Simulation summary

formula & symmetry & case & theory & magnetic-ion PDOS normalized to the total DOS at the poorer DMFT gap edge (0 when the gap is absent or determined by a wide band) [%] \\
\hline
Cr4TcMn5H10 & P4/mmm & double counting: fixed, bands: r2scan, kelvin: 600 & r²SCAN+DMFT at 600 K with a fixed double counting & 0.00 \\